compound, space group, case, theory, remark, result, experimental value
Rb₃HIBr, C2/m, -, r²SCAN+rVV10, -, hole effective mass along b 0.79 m_e; m_h* along c 4.3 m_e, -
MgBeSi₂P₄ (101), I-4, "terminated by half a plane of Mg over P and Be, from the bulk band edges", DFT-r2SCAN, -, surface electron affinity χ 3.68 eV, -
CaSe₂O₅ (calcium diselenite), C2/c, "(001) surface, 5.4 Å film", BEEF-vdW, doubtful: it includes the strain energy of another functional's geometry, E_surf 0.28 J m-2, -
Pt₂Ag (100), P2₁/m, 8.1 Å film, r²SCAN+SOC, -, work function φ 4.74 eV, -
Sr2Cu(AsO4)2, C2/m, at 300 K, DFT-r2SCAN, -, a-axis κ_ph within one 100 nm crystallite 1.5 W/(m K); intragrain lattice thermal conductivity along b for a grain size of 100 nm 1.9 W/(m K); intragranular κ_lat along the c axis (grain size 100 nm) 1.3 W/(m K), -
Y₂Au₃Ga₆, P-62m, -, DFT-r2SCAN, -, ω_p 3.77 eV; root-mean-square Fermi velocity 5.42 ×10⁵ m/s; ρ_0λ product 20.8 ×10⁻¹⁶ Ω m²; lowest Drude plasma frequency 3.25 eV; largest principal plasma frequency 4.65 eV; ρλ product along the best axis 12.3 ×10⁻¹⁶ Ω m², -
La2O2Te, I4/mmm, at 300 K, DFT-r2SCAN, -, lattice thermal conductivity 7.8 W/(m K); k_L (no isotope scattering) 7.9 W/(m K); lattice thermal conductivity including grain-boundary scattering (100 nm grains) 5.6 W/(m K); lattice thermal diffusivity 4.7 mm²/s; volumetric heat capacity at constant volume 1.65 MJ/(m³ K); heat-capacity-weighted anharmonic linewidth (% of frequency) 1.6, -
ZrMn₂Ga₄, I4/mmm, -, DFT-r2SCAN, "metallic, and in good metals electrons carry most of the heat", bulk/shear modulus ratio 1.46; longitudinal wave speed c_L 5.04 km/s; shear-wave speed c_s 3.01 km/s; Debye-averaged speed of sound 3.33 km/s; Debye temperature 398 K; κ_min 0.99 W/(m K), -
Ca3Al2(SO4)(OH)2F8·2H2O, C2/c, -, DFT-r2SCAN, -, band gap pressure coefficient 107 meV/GPa; calculated hydrostatic deformation potential of the gap (dE_g/dlnV) -6.94 eV; calculated rate of change of the minimum vertical gap with the natural logarithm of volume -7.00 eV; hydrostatic bulk modulus 65.0 GPa, -
monoclinic MnSO₃·3H₂O, -, -, r²SCAN+U+rVV10, -, ΔH_f -1.31 eV/atom, -
Cr₃Pt₅, P4/mmm, -, PET-OMat-S (machine-learned potential), doubtful: it relaxed to a cell whose proportions differ from the given one's by over 8%; without LO-TO splitting, highest optical phonon frequency at Γ 277 cm-1, -
Ag2FeBr4, I-42m, -, r²SCAN+U+rVV10, -, magnetic moment per atom 0.00 Bohr magnetons per atom, -
Bi₂Sn₂Te₅, P-3m1, -, r²SCAN+rVV10, -, average volume per atom 33.5 Å³ per atom, -
BaNb₂O₆ (barium metaniobate), C222₁, -, DFT-r2SCAN, -, m_e* 1.50 m_e, -
Sc₂IrGe, P2₁/m, -, DFT-r2SCAN, -, ω_p 3.69 eV; root-mean-square Fermi velocity 4.37 ×10⁵ m/s; ρ_0λ product 18.0 ×10⁻¹⁶ Ω m²; lowest Drude plasma frequency 1.86 eV; largest principal plasma frequency 5.70 eV; ρλ product along the best axis 8.34 ×10⁻¹⁶ Ω m², -
amorphous zirconia/Lu₃Zr interface, -, -, DFT-r2SCAN, a learned potential made the glass; this method failed a lab check: effective work function on HfO₂, effective metal work function 3.54 eV, -
Ni₆Sb, R-3m, -, DFT-r2SCAN, -, lightness in the CIE L*a*b* color space 79; redness (a*) 0.00; CIE b* 3; metric chroma C*_ab 3, -
Mn₃WO₆, R-3, -, r²SCAN+rVV10, -, density ρ 6.38 g cm⁻³; energy above the convex hull of competing phases 28 meV per atom; energy of cohesion 5.74 eV/atom, -
Mg8RhGa2, C2/m, -, DFT-r2SCAN, -, C11 96.8 GPa; C12 19.2 GPa; C13 28.9 GPa; C22 110 GPa; C23 38.7 GPa; C33 99.0 GPa, -
Cs₂FeF₅, P4/mmm, -, r²SCAN+U, -, energy above hull (E_hull) 0.0 meV per atom; density ρ 3.95 g cm⁻³, -
Sb₂Se₃ (antimony selenide), R-3c, -, DFT-PBEsol, -, ΔH_f -0.17 eV/atom, "Sb2Se3 (phase not stated): formation enthalpy = -133 kJ/mol (298.15 K, derived from enthalpy of mixing at 935 K, liquid mixing calorimetry)"
TaMoCo₄, F-43m, -, r²SCAN+rVV10, "doubtful: a missing or small moment may come from starting with too little spin, or none", ΔH_f 0.07 eV/atom, -
C15 ZrMo₂, Fd-3m, -, SCAN, -, lattice parameter a 7.575 Å, a = 7.596 Å (C15)
Ba₂PtH₆, Cmce, -, DFT-r2SCAN, -, G 22 GPa; E-modulus 56 GPa, -